When BaHfAs2O8 in C2/m is calculated with SevenNet-0+D3(BJ) (machine-learned potential), the lowest zone-centre optic mode frequency (negative when imaginary) is 20.57 cm⁻¹.